{"compound": "wurtz-stannite GaCd2AgS4", "system": "Sr dopant on an Ag site", "method": "HSE06", "remark": "further charges may be stable", "transition level ε(0/+) measured from the VBM [eV]": 2.19, "transition level ε(0/+) measured down from the CBM [eV]": 0.03}